Simulation summary

crystal; space group; system; functional; result
LiVSe₂; No. 160; (11-20) surface plane, 16.8 Å thick; HSE06 hybrid DFT; calculated band gap 0.89 eV
Ti₃Pt₂C₂; No. 164; (0001) surface plane; r2SCAN meta-GGA; specific surface energy 0.97 J/m²